Calculated properties

| formula | symmetry | case | functional | remark | surface energy σ [J m-2] |
|---|---|---|---|---|---|
| Ce1 Cs1 S4 Si1 | Pnma | (110) slab, terminated by S (out of 3 S) over Cs, 2 S (out of 3 S), Si, CeS, CeS, Si and 3 S | r2SCAN+rVV10 | - | 0.36 |
| Cu3 Ni4 Ti1 | I4/mmm | (100) slab, 9.1 Å thick film | PET-OMat-S (machine-learned potential) | - | 2.05 |
| O7 Se2 Tb2 | P4₂/ncm | (100) slab | r2SCAN meta-GGA | - | 0.57 |
| La1 Mg5 Y2 | I4/mmm | (100) slab, 13.2 Å thick film | HSE06 hybrid DFT | doubtful: it includes the strain energy of another functional's geometry | 0.97 |
| Ni2 Pd3 | I4/mmm | (107) slab | r2SCAN meta-GGA | - | 1.60 |
| Al3 Mo1 O6 | R32 | (0001) slab | r2SCAN+U | - | 1.62 |
| Sc2S3 | Fddd | (010) surface, 10.3 Å film | r2SCAN+rVV10 | - | 0.69 |
| Li2 Se4 Si1 Sr1 | I4̄2m | (110) slab | r2SCAN meta-GGA | - | 0.46 |
| Mg2HfZr3N6 | P3m1 | (01-13) surface | r2SCAN meta-GGA | - | 1.89 |
| Be1 Hg1 S2 | Pna2₁ | (010) slab, terminated by S over HgBe | r2SCAN meta-GGA | - | 0.36 |
| Pd3 Ta2 | I4/mmm | (110) slab, 6.0 Å thick film | r2SCAN meta-GGA | - | 2.26 |
| Li3Au2In3 | R3m | (01-18) surface | r2SCAN+rVV10 | - | 0.80 |
| As1 S2 Sc3 | P3̄m1 | (101̄0) slab, 6.4 Å thick film | HSE06 hybrid DFT | doubtful: it includes the strain energy of another functional's geometry | 1.20 |
| Hf1 O1 Zr2 | Pnna | (103) slab | r2SCAN meta-GGA | - | 1.94 |
| Ge2 Ru2 Yb1 | I4/mmm | (100) slab, 10.5 Å thick film | DFT-LDA | doubtful: it includes the strain energy of another functional's geometry | 2.05 |
| HgCd3Te4 | P-43m | (110) surface | r2SCAN+rVV10 | - | 0.34 |
| Al1 Au4 | Cmmm | (010) slab, 4.9 Å thick film | MS-B86bl | doubtful: it includes the strain energy of another functional's geometry | 0.90 |
| Sb1 Y1 Zr1 | I4/mmm | (101) slab, terminated by half a plane of Zr over Y | r2SCAN+rVV10 | - | 1.66 |
| KBr3 | P-1 | (010) surface, 12.3 Å film | DFT-LDA | - | 0.14 |
| V2B | I4/m | (101) surface | r2SCAN meta-GGA | - | 3.41 |
| Sc8C3P4 | R-3m | (01-12) surface | r2SCAN meta-GGA | - | 0.90 |
| Mg2Cu | Fddd | (011) surface, ending in Mg over Cu | r2SCAN meta-GGA | - | 1.03 |
| F20 O4 Si1 Te4 | I4̄ | (120) slab | r2SCAN+rVV10 | - | 0.08 |
| Al2 Be11 P24 Si11 | P1 | (101̄) slab | r2SCAN meta-GGA | may be polar | 1.34 |